{"formula": "Cs₂KY₄CuTa₈O₂₈", "sg": "C2, monoclinic", "xc": "hybrid DFT (HSE06)", "conventional cell volume [Å³]": 1285, "number of formula units Z": 2}
{"formula": "WBS₄", "sg": "P1, triclinic", "xc": "HSE06+D3", "conventional cell volume [Å³]": 874.6, "number of atoms in the cell": 48, "volume per atom [Å³]": 18.22}
{"formula": "Y₂OsNiGe₄", "sg": "Amm2, orthorhombic", "xc": "DFT (r2SCAN)", "conventional cell volume [Å³]": 297.5, "number of formula units Z": 2}
{"formula": "FePa₂S₆", "sg": "P2₁/c, monoclinic", "xc": "DFT (r2SCAN)", "conventional cell volume [Å³]": 365.9, "number of atoms in the cell": 18}
{"formula": "RaCeAgSe3", "sg": "Cmcm", "xc": "r2SCAN+rVV10", "conventional cell volume [Å³]": 698.4, "number of formula units Z": 4}
{"formula": "SnGe", "sg": "P3m1, trigonal", "xc": "DFT-PBEsol", "conventional cell volume (8 atoms) [Å³]": 228.5}
{"formula": "W3B2", "sg": "P4/mbm", "xc": "DFT-PBEsol", "conventional cell volume [Å³]": 113.7, "number of formula units Z": 2}
{"formula": "BaTiO3", "sg": "Amm2", "xc": "SevenNet-l3i5 (machine-learned potential)", "conventional cell volume [Å³]": 135.7, "number of atoms in the cell": 10}